Simulation summary

crystal  space group  method  result
tetragonal InAgSe₂  -  DFT (PBEsol)  cell volume (16 atoms) 436.6 Å³
Al₃InAs₃Sb  Cm  SevenNet-l3i5+D3(BJ) (machine-learned potential)  cell volume (16 atoms) 413.2 Å³; volume per atom 25.83 Å³
Sn₂AlAgLa₄  C2/m  PET-OMAD-S (machine-learned potential)  cell volume (Z = 2) 433.8 Å³
GaInTeSe  P2/m  PET-OMat-S (machine-learned potential)  volume of the unit cell 317.5 Å³; number of formula units Z 3